Calculated properties

Formula, Space group, Functional, Remark, Result
ZrTi5C3, C2/m, r2SCAN, -, interband ε2 (0.5 eV) 29; interband ε2 (0.75 eV) 24; interband ε2 (1 eV) 24; interband ε2 (1.25 eV) 20; interband ε2 (1.5 eV) 15; interband ε2 (2 eV) 14
W2Mo2Ni, P1, HSE06, doubtful: it includes the strain energy of another functional's geometry, energy of formation 0.3 eV/atom
CaMgAg2Au3, C2, r2SCAN+D3(BJ)-ATM+SOC, -, volume 19 Å³/atom
K2NiMnS4, Fddd, r2SCAN, -, net moment 0.0 μB/atom